DFT results

Formula	Symmetry	Method	Remark	Result
Ni2PtO4	Pbam	r2SCAN+U	-	magnetic moment 0.00 μB/formula unit
Zr3Ru2FeAs3	Ima2	PBE	another spin order may be lower	net magnetic moment 2.08 μB per formula unit